First-principles data

r2SCAN meta-GGA gives cinnabar-type HgSe (P3121) (carriers: holes, per-atom: 0.1) a superconducting temperature with 0.1 holes per atom in r2SCAN of 0.2 K, a superconducting temperature by anisotropic theory with 0.1 holes per atom in r2SCAN of 0.2 K, an electron-phonon coupling λ with 0.1 holes per atom in r2SCAN of 0.41 and a logarithmic mean energy of the phonons that couple with 0.1 holes per atom in r2SCAN of 4.1 meV.